Calculations on antiperovskite Mn3RhN with r²SCAN yield a slope of ln(magnetic moment) vs. ln(volume) of 0.77 and a hydrostatic bulk modulus of 156 GPa.
With r²SCAN, we obtain for Y2ZrInO (P4/mmm, no. 123) a slope of ln(magnetic moment) vs. ln(volume) of 4.09 and a hydrostatic bulk modulus of 91.9 GPa.